Calculated properties

formula; space group; method; result
CsRbMg2Sb2; P4mm; DFT (r2SCAN); bulk modulus K 20 GPa
Na₂SrCoO₄; I4̄; r2SCAN+U shifted to the HSE06 gap; "calculated absorption edge offset above E_g 0.05 eV; direct absorption edge (α = 10 μm⁻¹) 3.16 eV; direct optical absorption coefficient α at λ = 589 nm 0.00 per μm; ideal PCE at 0.5 μm absorber thickness (direct transitions only) 5.5 %"